First-principles data

| compound | symmetry | method | result |
|---|---|---|---|
| tetragonal Ca2MgSnS4 | P4/mmm | vdW-DF-cx | unit cell volume (8 atoms) 175.4 Å³; volume per atom 21.92 Å³ |
| Ba2Pd4As3P | P-4m2 | r2SCAN | unit cell volume (10 atoms) 207.9 Å³; volume per atom 20.79 Å³ |